Hf6TeSe3 [Amm2] / r²SCAN+D3(BJ) / unit cell volume (20 atoms): 442.1 Å³
Hg2SeTe [P3m1] / GGA-PBE / volume of the unit cell: 135.5 Å³ / number of atoms in the cell: 4
In2TeSe [P-6m2] / r²SCAN+D3(BJ) / unit cell volume (8 atoms): 261.9 Å³ / volume per atom: 32.74 Å³
orthorhombic CuHgBe2GaTe5 [C2221] / r²SCAN+rVV10 / unit cell volume: 1060 Å³ / number of formula units Z: 4
ZnIn2S4 [P63mc] / PET-OMat-S+D3(BJ) (machine-learned potential) / cell volume (14 atoms): 318.3 Å³ / volume per atom: 22.74 Å³
orthorhombic MgGeAs2 [Pna21] / HISS / volume of the conventional unit cell: 390.7 Å³ / number of atoms in the cell: 16
gamma-LiIO3 / GGA-PBE / unit cell volume (20 atoms): 305.8 Å³
tetragonal Ti4CuNi [P4/mmm] / EAM (force field) (remark: doubtful: it relaxed to a cell whose proportions differ from the given one's by over 8%) / cell volume: 93.19 Å³ / number of atoms in the cell: 6